Simulation summary

Compound, Space group, Method, Remark, Total spin moment [μB/formula unit]
CdCeCu2, "P63/mmc, #194", PBEsol, -, 0.12
LuTiNbO6, P1, HSE06, -, 0.00
C10H8Cl2CuI2N2, "P-1, #2", rVV10, other calculations of this phase find no net moment, 1.0
YNiCuSi2, "I-4m2, #119", r2SCAN, -, 0.00